First-principles data

formula	space group	method	result
indium(III) telluride	Fmm2	r²SCAN+D3(BJ)	unit cell volume 642.3 Å³; number of formula units Z 4; volume per atom 32.12 Å³
zinc-blende AlAs	F-43m	DFT-PBE	unit-cell volume 188.4 Å³; number of formula units Z 4
cobalt nickel silicide (Co2NiSi6)	Cmcm	DFT-PBE	unit cell volume 468.4 Å³; number of atoms in the cell 36; volume per atom 13.01 Å³
CGa3N3Si	P3m1	r²SCAN+rVV10	unit cell volume (Z = 1) 88.00 Å³
RbYF4	R-3m	PET-MAD-S 1.6+D3(BJ) (machine-learned potential)	volume of the unit cell (hexagonal axes) 301.3 Å³; number of atoms in the cell 18
Ta-Ti-Al compound TaTi3Al8	Cm	DFT-PBEsol	cell volume V (Z = 2) 375.7 Å³
rock-salt strontium oxide	-	r²SCAN+D3(BJ)	unit cell volume (Z = 4) 136.5 Å³
Au6P12Si3Sn7	R3	r²SCAN+rVV10	unit cell volume (hexagonal axes) 1760 Å³; number of formula units Z 3
SrPt3P	P4/nmm	DFT-r2SCAN	cell volume V (10 atoms) 184.3 Å³
ordered Sn0.25Si0.75Se2	Pmmm	MACE-MPA-0 (machine-learned potential)	conventional cell volume (12 atoms) 289.5 Å³
AuCuSe4SnZn	I-4	TPSSh	unit-cell volume 396.9 Å³; number of formula units Z 2
lanthanum nickel gallium silicide (La2NiGaSi2)	Imm2	MACE-MPA-0 (machine-learned potential)	cell volume (12 atoms) 259.4 Å³; volume per atom 21.62 Å³
ZnTi15N16	Im-3m	DFT-r2SCAN	cell volume 608.0 Å³; number of atoms in the cell 64
KH2OCl	Cmcm	DFT-PBEsol	volume of the unit cell (40 atoms) 717.0 Å³
calcium tin telluride (CaSn3Te4)	Pm-3m	DFT-r2SCAN	unit cell volume (8 atoms) 259.3 Å³
CdF6Si	R-3	WC	volume of the unit cell (hexagonal axes) 285.6 Å³; number of formula units Z 3